First-principles data

With r2SCAN, we obtain for Cu2Al3 [No. 164] a magnetic moment of 0.00 μB per formula unit.
With r2SCAN, we obtain for SrYS2 [No. 227] a net magnetic moment of 0.00 μB/formula unit.
With r2SCAN+rVV10, we obtain for EuCuCl4 [No. 70] a magnetic moment of 6.0 μB/formula unit.
With r2SCAN+rVV10, we obtain for Mg3AsCl3 [No. 221] a total magnetic moment per formula unit of 0.00 μB.
Calculations on CuMnVO4 [No. 63] with r2SCAN+rVV10 yield a magnetic moment of 0.00 μB per formula unit.
With r2SCAN, we obtain for YSc2Zr4Ir3 [No. 127] a net moment of 0.00 μB per formula unit.
With r2SCAN, we obtain for FeNi9Pd2 [No. 123] (remark: another spin order may be lower) a magnetic moment of 10.30 μB/formula unit.
With r2SCAN+rVV10, we obtain for IrSF [No. 62] a magnetic moment of 0.00 μB/formula unit.
With r2SCAN, we obtain for CrNbI6 [No. 162] (remark: the magnetic order is undecided) a magnetic moment of 0.00 μB per formula unit.
Calculations on PbVO4 [No. 88] with r2SCAN+U yield a net moment of 0.00 μB/formula unit.
Calculations on AgIn2AsS2 [I-4m2] with HSEsol yield a total spin moment of 0.00 μB/formula unit.
Calculations on HgTl2SiPo4 [No. 121] with r2SCAN+rVV10 yield a magnetic moment of 0.00 μB per formula unit.
Calculations on SnS (tin(II) sulfide) [No. 141] with r2SCAN+rVV10 yield a total magnetic moment of 0.00 μB per formula unit.
With PBE, we obtain for HfMnZn [No. 40] a net moment of 0.49 μB/formula unit.
Calculations on Cu3AgBi2O8 [No. 2] with PBEsol (remark: another spin order may be lower) yield a net magnetic moment of 0.53 μB/formula unit.
Calculations on Rb2ZnGeSe4 [I-42m] with r2SCAN+rVV10 yield a net moment of 0.00 μB per formula unit.
With r2SCAN, we obtain for Zr4Cd2GaN2 [No. 160] a total spin moment of 0.00 μB per formula unit.
With r2SCAN+rVV10, we obtain for HfPS2 [No. 164] a magnetic moment per formula unit of 0.00 μB.
With r2SCAN, we obtain for TaNb7Mn16Sn8 [F-43m] a total spin moment per formula unit of 44.02 μB.
Calculations on Pt3Pb2S2 [No. 166] with r2SCAN yield a total spin moment of 0.00 μB/formula unit.
Calculations on Sr2GaIrO6 [No. 12] with r2SCAN (remark: the magnetic order is undecided) yield a magnetic moment per formula unit of 0.00 μB.
Calculations on MnAl2Te4 [I-42m] with r2SCANh yield a total magnetic moment per formula unit of 0.00 μB.
With HSEsol, we obtain for Ba2YCu3O7 (Y-123) [No. 47] a magnetic moment per formula unit of 0.12 μB.
Calculations on Bi2RuFeO6 [R3] with r2SCAN (remark: another spin order may be lower) yield a net moment of 4.81 μB per formula unit.
Calculations on Co3Si [No. 63] with HSE06 (remark: doubtful: the cells may be in different spin or electronic states, so their differences needn't come from the stated change) yield a net moment of 4.13 μB/formula unit.
With r2SCAN, we obtain for WSi2 (tungsten disilicide) [No. 70] a total magnetic moment per formula unit of 0.00 μB.
Calculations on ThMnPN [No. 129] with r2SCAN yield a net moment of 0.00 μB per formula unit.
Calculations on CuMnFeO4 [No. 91] with r2SCAN yield a magnetic moment of 0.00 μB/formula unit.
With PBEsol, we obtain for BaMn2PBi [I4mm] (remark: not the ground state) a magnetic moment per formula unit of 3.84 μB.
With r2SCAN+rVV10, we obtain for Li3SnBi2 [No. 123] a net moment per formula unit of 0.00 μB.
With r2SCAN, we obtain for InTi5Se2S6 [No. 12] a total spin moment of 0.00 μB per formula unit.
With r2SCAN, we obtain for Li9BN4 [No. 10] a total spin moment of 0.00 μB per formula unit.